Simulation summary

Ga2AlP2Sb (space group Cm), (010) surface, 6.0 Å film
functional: MACE-MPA-0+D3(BJ) (machine-learned potential)
surface energy γ: 0.86 J/m^2

YOF (space group Pnma), (100) surface
functional: DFT (r2SCAN)
surface energy γ: 0.94 J/m^2

tetragonal Pt2Si(112) slab, top layer Pt2Si, then Pt2Si
functional: DFT (r2SCAN)
surface energy γ: 1.52 J/m^2

Cr4V5Zn(110) slab (space group P4/mmm, no. 123), 4.1 Å thin film
functional: MACE-MPA-0 (machine-learned potential)
surface energy γ: 2.31 J/m^2